Calculations on the cadmium copper magnesium oxide CdCuMg2O4 (space group Pmm2, orthorhombic) with r2SCAN+rVV10 yield a net spin moment of 0.1 μ_B/atom.
With r²SCAN, we obtain for intermetallic La13Sc3 (space group Amm2, orthorhombic) a net spin moment of 0.0 μ_B/atom.
Calculations on Gd4SiS3 (space group I4/mmm) with r²SCAN yield a net spin moment of 0.0 μ_B/atom.
Calculations on the cesium neodymium telluride CsNdTe2 (space group R-3m, rhombohedral) with r2SCAN+rVV10 (remark: 4f moments left out) yield a net spin moment of 0.0 μ_B/atom.
With r2SCAN+U, we obtain for the radium iron ruthenium oxide RaFeRuO6 (space group P312, trigonal) a net spin moment of 0.0 μ_B/atom.
With r²SCAN, we obtain for NaBa8Sr6Gd(O2)16 (space group P1, triclinic) (remark: the magnetic order is undecided) a net spin moment of 0.1 μ_B/atom.
With r²SCAN, we obtain for Hf3Ru3GeSb2 (space group P-62m, hexagonal) a net spin moment of 0.0 μ_B/atom.
With r²SCAN, we obtain for Ti3ON3 (space group I-43m, cubic) a net spin moment of 0.0 μ_B/atom.